When Hf2S in P6_3/mmc is calculated with r2SCAN, the Allen-Dynes logarithmic average frequency ω_ln calculated with the r2SCAN functional is 15.2 meV and the twice the first moment of the Eliashberg function α²F(ω) is 112 meV².